Task: estimate the r2SCAN result for Ba₂Pt₆SnSb (barium platinum tin antimonide) (space group C2/m).
Answer: Fermi-level density of states 0.39 per eV per atom

Q: What does r2SCAN give for CuAg14Au (space group Amm2)?
A: The Fermi-level density of states is 0.23 per eV per atom.

Q: What does r2SCAN give for ThCo₂Sn₂ intermetallic (space group P4/nmm)?
A: The Fermi-level density of states is 0.57 per eV per atom.

Task: estimate the r2SCAN result for Sr₃Au₄Zn₂Al₂ intermetallic (space group P3̄m1).
Answer: Fermi-level density of states 0.52 per eV per atom

Q: What does r²SCAN+rVV10 give for Ca2LaMgN (space group P4/mmm)?
A: The Fermi-level density of states is 0.44 per eV per atom.

Q: What does r2SCAN give for Pd₆Pt₂Al intermetallic (space group C2/m)?
A: The Fermi-level density of states is 1.18 per eV per atom.

Q: What does r2SCAN give for Y2NbB6 (space group P6/mmm)?
A: The Fermi-level density of states is 0.21 per eV per atom.

Q: What does r2SCAN give for Ti2Cu3Al (space group P63/mmc)?
A: The Fermi-level density of states is 0.56 per eV per atom.

Task: estimate the r2SCAN result for Y₂Ir₂Sn intermetallic (space group C2/c).
Answer: Fermi-level density of states 0.70 per eV per atom

Q: What does r2SCAN give for Fe2Sc3B2N3 (space group I4/mmm)?
A: The Fermi-level density of states is 0.25 per eV per atom.

Q: What does r2SCAN give for CoNi₈Cu₂ intermetallic (space group C2/m)?
A: The Fermi-level density of states is 0.88 per eV per atom.

Task: estimate the r2SCAN result for LaIrIn₄ intermetallic (space group Cmcm).
Answer: Fermi-level density of states 0.34 per eV per atom

Task: estimate the r2SCAN result for Ca₂Pd₃Au₃ intermetallic (space group Pmmm).
Answer: Fermi-level density of states 0.16 per eV per atom

Q: What does r2SCAN give for In₃GaSn₃ intermetallic (space group P1̄)?
A: The Fermi-level density of states is 0.47 per eV per atom.

Q: What does r2SCAN give for CaLaIrGe2 (space group C2/m)?
A: The Fermi-level density of states is 0.52 per eV per atom.

Q: What does r2SCAN give for La₃Mg₂Ag intermetallic (space group P4/mmm)?
A: The Fermi-level density of states is 0.79 per eV per atom.